hexagonal LaPt$_{3}$Be$_{2}$ in P6/mmm / r2SCAN / total magnetic moment per atom: 0.00 μB/atom